Calculated properties

CrCoNi14 (#38) / r2SCAN / field gradient Vzz (Co): -3.92 ×10²¹ V/m² / field gradient's asymmetry (Co): 0.42 / quadrupole coupling size (Co): 39.8 MHz / highest NQR line (Co): 8.38 MHz
Zr2Cu2Ga3 (#63) / r2SCAN / field gradient Vzz (Cu): -1.37 ×10²¹ V/m² / field gradient's asymmetry (Cu): 0.28 / quadrupole coupling size (Cu): 7.30 MHz / highest NQR line (Cu): 3.70 MHz
C6H16Cl2GeN8 (#15) / r2SCAN+rVV10 / field gradient Vzz (Ge): -5.58 ×10²¹ V/m² / field gradient's asymmetry (Ge): 0.16 / quadrupole coupling size (Ge): 26.4 MHz / highest NQR line (Ge): 4.40 MHz / field gradient Vzz (Cl): 19.2 ×10²¹ V/m² / field gradient's asymmetry (Cl): 0.05
K2AcBiTe4 (#10) / r2SCAN+rVV10 / field gradient Vzz (Bi): 5.15 ×10²¹ V/m² / field gradient's asymmetry (Bi): 0.87 / quadrupole coupling size (Bi): 52.5 MHz / highest NQR line (Bi): 8.19 MHz / field gradient Vzz (Ac): 6.13 ×10²¹ V/m² / field gradient's asymmetry (Ac): 0.58
Ca2HfRh5Si2 (#127) / r2SCAN / field gradient Vzz (Ca): 2.44 ×10²¹ V/m² / field gradient's asymmetry (Ca): 0.62 / quadrupole coupling size (Ca): 2.41 MHz / highest NQR line (Ca): 0.495 MHz / field gradient Vzz (Hf): -1.29 ×10²¹ V/m² / field gradient's asymmetry (Hf): 0.00
Rb2HgBr (#63) / r2SCAN+rVV10 / field gradient Vzz (Br): -1.32 ×10²¹ V/m² / field gradient's asymmetry (Br): 0.12 / quadrupole coupling size (Br): 9.85 MHz / highest NQR line (Br): 4.94 MHz
CrO3 (Amm2) / r2SCAN+rVV10 / field gradient Vzz (Cr): 5.53 ×10²¹ V/m² / field gradient's asymmetry (Cr): 0.28 / quadrupole coupling size (Cr): 20.0 MHz / highest NQR line (Cr): 10.1 MHz
Ca2FeIr3Ga4 (#115) / r2SCAN / field gradient Vzz (Ca): 1.65 ×10²¹ V/m² / field gradient's asymmetry (Ca): 0.03 / quadrupole coupling size (Ca): 1.63 MHz / highest NQR line (Ca): 0.349 MHz / field gradient's asymmetry (Fe): 0.00
Hf2TaVGe2 (#71) / r2SCAN / field gradient Vzz (Ge): 2.05 ×10²¹ V/m² / field gradient's asymmetry (Ge): 0.02 / quadrupole coupling size (Ge): 9.72 MHz / highest NQR line (Ge): 1.62 MHz
Cu2Au3Zn (#65) / r2SCAN / field gradient Vzz (Zn): 0.53 ×10²¹ V/m² / field gradient's asymmetry (Zn): 0.92 / quadrupole coupling size (Zn): 1.57 MHz / highest NQR line (Zn): 0.419 MHz
Ba8As3PBr4 (#166) / r2SCAN+rVV10 / field gradient Vzz (As): 3.24 ×10²¹ V/m² / field gradient's asymmetry (As): 0.10 / quadrupole coupling size (As): 24.3 MHz / highest NQR line (As): 12.2 MHz / field gradient Vzz (P): 1.31 ×10²¹ V/m² / field gradient's asymmetry (P): 0.00
Rb2Cu2ThSe4 (#12) / r2SCAN+rVV10 / field gradient Vzz (Rb): -2.73 ×10²¹ V/m² / field gradient's asymmetry (Rb): 0.13 / quadrupole coupling size (Rb): 8.82 MHz / highest NQR line (Rb): 4.42 MHz / field gradient Vzz (Cu): 1.42 ×10²¹ V/m² / field gradient's asymmetry (Cu): 0.69
LaRhAgGa2 (#129) / r2SCAN / field gradient Vzz (La): -3.31 ×10²¹ V/m² / field gradient's asymmetry (La): 0.00 / quadrupole coupling size (La): 16.5 MHz / highest NQR line (La): 3.54 MHz / field gradient Vzz (Rh): 5.05 ×10²¹ V/m² / field gradient's asymmetry (Rh): 0.00
ScNbCoRu (P4mm) / r2SCAN / field gradient Vzz (Sc): -0.66 ×10²¹ V/m² / field gradient's asymmetry (Sc): 0.00 / quadrupole coupling size (Sc): 3.51 MHz / highest NQR line (Sc): 0.751 MHz / field gradient Vzz (Nb): 2.45 ×10²¹ V/m² / field gradient's asymmetry (Nb): 0.00
Mg3PdAl3Si2 (#189) / r2SCAN / field gradient Vzz (Si): -0.64 ×10²¹ V/m² / field gradient's asymmetry (Si): 0.00
K2CuF8 (#12) / r2SCAN / field gradient Vzz (K): 1.90 ×10²¹ V/m² / field gradient's asymmetry (K): 0.64 / quadrupole coupling size (K): 2.77 MHz / highest NQR line (K): 1.48 MHz / field gradient Vzz (Cu): -12.4 ×10²¹ V/m² / field gradient's asymmetry (Cu): 0.01
MoIrZn2 (#99) / r2SCAN / field gradient Vzz (Mo): 6.45 ×10²¹ V/m² / field gradient's asymmetry (Mo): 0.00 / quadrupole coupling size (Mo): 3.43 MHz / highest NQR line (Mo): 1.03 MHz
Sr5OSe4 (I4) / r2SCAN+rVV10 / field gradient Vzz (O): -1.14 ×10²¹ V/m² / field gradient's asymmetry (O): 0.00 / quadrupole coupling size (O): 0.707 MHz / highest NQR line (O): 0.212 MHz / field gradient Vzz (Se): -2.78 ×10²¹ V/m² / field gradient's asymmetry (Se): 0.18
Pu2Cl8F (#2) / r2SCAN+rVV10 / field gradient Vzz (F): 8.93 ×10²¹ V/m² / field gradient's asymmetry (F): 0.34
6H-perovskite Ba3ZnOs2O9 / r2SCAN / field gradient Vzz (Zn): 0.75 ×10²¹ V/m² / field gradient's asymmetry (Zn): 0.61 / quadrupole coupling size (Zn): 2.21 MHz / highest NQR line (Zn): 0.624 MHz
La3RuAg2 (#71) / r2SCAN / field gradient Vzz (Ru): -5.89 ×10²¹ V/m² / field gradient's asymmetry (Ru): 0.39 / quadrupole coupling size (Ru): 65.6 MHz / highest NQR line (Ru): 19.1 MHz / field gradient Vzz (Ag): 4.48 ×10²¹ V/m² / field gradient's asymmetry (Ag): 0.21
AgInGa4Te8 (#5) / r2SCAN+rVV10 / field gradient Vzz (Ag): -0.91 ×10²¹ V/m² / field gradient's asymmetry (Ag): 0.03 / field gradient Vzz (In): -1.42 ×10²¹ V/m² / field gradient's asymmetry (In): 0.95 / quadrupole coupling size (In): 26.5 MHz / highest NQR line (In): 4.07 MHz
Ba3CaPb2O6 (#164) / r2SCAN / field gradient Vzz (O): 4.98 ×10²¹ V/m² / field gradient's asymmetry (O): 0.50 / quadrupole coupling size (O): 3.08 MHz / highest NQR line (O): 0.885 MHz
ScFeNiP2 (I-4m2) / r2SCAN / field gradient Vzz (Ni): -0.28 ×10²¹ V/m² / field gradient's asymmetry (Ni): 0.00 / quadrupole coupling size (Ni): 1.11 MHz / highest NQR line (Ni): 0.556 MHz / field gradient Vzz (P): 4.49 ×10²¹ V/m² / field gradient's asymmetry (P): 0.44